DFT results

cubic TiBi in No. 221 by DFT (r2SCAN) -> cell volume V (2 atoms) 43.25 Å³
monoclinic Pd3Ni3Ge2Si in No. 6 by RPBE -> cell volume V 125.9 Å³, number of atoms in the cell 9, volume per atom 13.99 Å³
hexagonal Mn3VS8 in No. 186 by DFT (r2SCAN) -> cell volume V (24 atoms) 433.7 Å³, volume per atom 18.07 Å³
orthorhombic Ba2Si in No. 62 by DFT (r2SCAN) -> cell volume V (Z = 4) 463.6 Å³, volume per atom 38.63 Å³
monoclinic HfS3 in No. 11 by r2SCAN+D4 -> cell volume V (Z = 2) 165.3 Å³, volume per atom 20.66 Å³
orthorhombic MnFeGe2 in No. 31 by DFT (r2SCAN) -> cell volume V (8 atoms) 115.9 Å³
orthorhombic HfVGe2 in No. 44 by DFT-PBEsol -> cell volume V 139.3 Å³, number of atoms in the cell 8, volume per atom 17.41 Å³
KCu2TaSe4 in Ama2 by DFT (r2SCAN) -> cell volume V 840.9 Å³, number of formula units Z 4, volume per atom 26.28 Å³
Gd2(CN2)NBr in Cmmm by DFT (r2SCAN) -> cell volume V (28 atoms) 464.8 Å³
rhombohedral NaHoS2 in No. 166 by r2SCAN+rVV10 -> cell volume V (hexagonal axes) 263.0 Å³, number of formula units Z 3, volume per atom 21.92 Å³
Zr2Ag2InSn3 in Fmmm by hybrid DFT (HSE06) -> cell volume V 677.0 Å³, number of atoms in the cell 32
rhombohedral Ti2VMo2 in No. 166 by DFT (r2SCAN) -> cell volume V (hexagonal axes) 230.9 Å³, number of formula units Z 3, volume per atom 15.39 Å³
tetragonal Sc2SN in No. 123 by PET-OMAD-S (machine-learned potential) -> cell volume V (4 atoms) 56.21 Å³, volume per atom 14.05 Å³
tetragonal Ti2Cd in No. 139 by LDA+SOC -> cell volume V 101.5 Å³, number of atoms in the cell 6, volume per atom 16.92 Å³
trigonal Mg3Zn3Se5Te in No. 156 by DFT-PBEsol -> cell volume V 302.5 Å³, number of formula units Z 1
AlB2-type NbB2 in P6/mmm by PET-OMat-S (machine-learned potential) -> cell volume V (Z = 1) 28.06 Å³, volume per atom 9.353 Å³
hexagonal Ba3MnSe5 in No. 176 by r2SCAN+rVV10 -> cell volume V (18 atoms) 521.5 Å³, volume per atom 28.97 Å³
tetragonal Rb3Hg2Cl7 in No. 139 by HSEsol -> cell volume V (24 atoms) 723.8 Å³, volume per atom 30.16 Å³
tetragonal In4AlAs5 in No. 119 by MACE-MPA-0+D3(BJ) (machine-learned potential) -> cell volume V 547.6 Å³, number of formula units Z 2
orthorhombic Sr4Sn3Si in No. 25 by DFT-PBEsol -> cell volume V 255.9 Å³, number of formula units Z 1
K2FeF6 in I4/mmm by DFT-PBE -> cell volume V (Z = 2) 297.2 Å³
hexagonal CaLaPd2Pt6B2 in No. 191 by DFT (r2SCAN) -> cell volume V 196.1 Å³, number of formula units Z 1
orthorhombic Sc3P2Se in No. 71 by DFT (r2SCAN) -> cell volume V 231.2 Å³, number of atoms in the cell 12
tetragonal BaHgSiTe4 in No. 82 by r2SCAN+rVV10 -> cell volume V 496.4 Å³, number of formula units Z 2, volume per atom 35.46 Å³